Simulation summary

MnPtNi$_{2}$N (P4/mmm), $\mathrm{Cr_{Mn}}$, 1 in 8 / GGA-PBEsol (remark: doubtful: it relaxed to a cell whose proportions differ from the given one's by over 8%) / density of states within about 0.4 eV of the Fermi energy: 0.993 states/eV per atom / spin polarisation in the vicinity of the Fermi level: -3.98 % / total spin magnetic moment of the cell: 2.359 μ_B / maximum local spin moment: 2.702 μ_B
ordered W$_{0.25}$Mo$_{0.75}$Fe$_{2}$ (P3m1) / r²SCAN / Fermi-level DOS projected onto W 5d orbitals (per eV per W atom): 0.74 / Fermi-level DOS projected onto Mo 4d orbitals (per eV per Mo atom): 0.82 / Fermi-level DOS projected onto Fe 3d orbitals (per eV per Fe atom): 0.54
CsMgP$_{7}$ (P2$_{1}$2$_{1}$2$_{1}$) / an optimally tuned hybrid (PBE-based) / tuned percentage of short-range HF exchange: 25.6 % / Wannier spread Ω of the orbital used for tuning: 3.75 Å²
WMoCuPt (Pmmm) / GGA-PBEsol / bulk elastic modulus: 272 GPa
cubic KBr (100) on top of tetragonal CaO$_{2}$ (001) / r2SCAN+rVV10 / interfacial work of separation: 0.376 J/m² / minimum distance across the interface d$_{min}$: 3.09 Å / interfacial dipole: -0.297 eV
Ga7AlSb8 (F-43m) / r2SCAN+rVV10 shifted to the HSE06 gap / RI (long-wavelength limit): 3.63 / clamped-ion dielectric permittivity ε(∞): 13.2 / real part of the complex refractive index at 589 nm: 4.77 / threshold energy for direct absorption of 1 per micrometer: 0.99 eV / calculated optical absorption onset relative to E$_{g}$: 0.06 eV / threshold energy for direct absorption of 10 per micrometer: 2.08 eV
MgAuO$_{2}$ (Cmmm) / r²SCAN / real part of the relative permittivity at 633 nm: 7.1 / absorptive part ε$_{2}$ of the complex permittivity for 633 nm light: 0.60
Hf2SnN (R3m) / r²SCAN / principal component of the electric field gradient at the tin site: -24.8 ×10²¹ V/m² / Sn quadrupolar asymmetry parameter η$_{Q}$: 0.00 / principal component of the electric field gradient at the nitrogen site: -0.46 ×10²¹ V/m² / N quadrupolar asymmetry parameter η$_{Q}$: 0.00 / N quadrupolar coupling constant C$_{Q}$ (absolute value): 0.230 MHz / highest N NQR frequency: 0.172 MHz
ZnBeTe$_{2}$ (R3m) / r²SCAN (remark: signs depend on the cell's orientation) / SHG coefficient d$_{33}$: 29.9 pm/V / SHG coefficient d$_{22}$: -19.3 pm/V / SHG coefficient d$_{31}$: -12.8 pm/V
NaCoVSe$_{3}$ (P2$_{1}$/m) / r²SCAN / Co 3d electron count per atom (filled states): 7.6 / DOS-weighted average of E − E$_{F}$ over occupied Co 3d states: -2.48 eV / V 3d electron count per atom (filled states): 3.7 / DOS-weighted average of E − E$_{F}$ over occupied V 3d states: -2.03 eV / Se 4p electron count per atom (filled states): 4.7 / DOS-weighted average of E − E$_{F}$ over occupied Se 4p states: -3.20 eV
La$_{5}$Zn$_{5}$Ga$_{2}$ (C2/m) / r²SCAN / Ga 4s electron count per atom (filled states): 1.3 / DOS-weighted average of E − E$_{F}$ over occupied Ga 4s states: -6.13 eV / Ga 4p electron count per atom (filled states): 2.7 / DOS-weighted average of E − E$_{F}$ over occupied Ga 4p states: -1.73 eV
NaBa$_{3}$NbS$_{6}$ (R$\bar{3}$c) / r2SCAN + spin-orbit coupling / magnitude of the valence-band spin splitting: 0.00 meV / valence-band linear Rashba/Dresselhaus spin-splitting coefficient: 0.00 eV Å / spin splitting of the conduction band: 0.00 meV / spin-splitting coefficient α for conduction electrons: 0.00 eV Å
Ba2CaCu2HgO6 (P4/mmm), (101) surface, ending in CuO over Ba, from the bulk band edges / r²SCAN / E$_{vac}$ − E$_{CBM}$: 3.05 eV
BaPdZn2 (R-3m) / HSE / formation energy per atom: -0.49 eV per atom
Cs2CoClF5 (I4mm) / HSE (remark: doubtful) / direction-averaged hole mass m$_{h}$ (harmonic mean): 1.856 m_e
LiZrCoGe (F-43m) / r²SCAN / energy offset between the first and second valence bands: 0.00 eV